First-principles data

Calculations on tetragonal ScHf2P2 (P4/mbm) with r2SCAN yield an atomic volume of 17.3 Å3/atom.
Calculations on a nearest-neighbor Se(P)–Sn(In) pair in zinc-blende InP with r2SCAN yield a (+1/+2) double donor level above the valence band of 0.96 eV and a (0/+1) donor level above the valence band of 1.04 eV.
Calculations on cubic Cs3SO4Br (P-43m) with HSE06+BSE yield a binding energy of the lowest zero-momentum exciton of 1.276 eV and a BSE refractive index at 589 nm of 1.635.
With r2SCAN, we obtain for a (10-10)-oriented hexagonal Ti2InN surface (P63/mmc) an energy of fluorine adsorption with the regularized-restored SCAN (r²SCAN) functional of -1.939 eV.
With r2SCAN, we obtain for tetragonal HfAgAu (I4mm) a Fermi-level DOS including spin-orbit effects of 0.30 per eV per atom.
Calculations on FeAl2Cl8 (C2/m) with r2SCAN+U+rVV10 yield an energy above the hull (EAH) of 27 meV atom⁻¹ and a density ρ of 2.35 g cm⁻³.
Calculations on cubic MnCoPtGe (F-43m) with r2SCAN yield a net spin moment of 1.50 μB/atom.
With PBEsol+DMFT, we obtain for tetragonal Ti4MnPd3 (P4/mmm) a largest paramagnetic-state d-shell local moment at long times of 0.405 Bohr magnetons, a largest equal-time local magnetic moment of any d shell of 1.823 Bohr magnetons and an effective mass enhancement of 1.295.